Simulation summary

Q: What does SevenNet-0 (machine-learned potential) give for tetragonal ZrZn2Ge (P4/mmm)?
A: The conventional cell volume is 68.57 Å³ and the number of atoms in the cell is 4.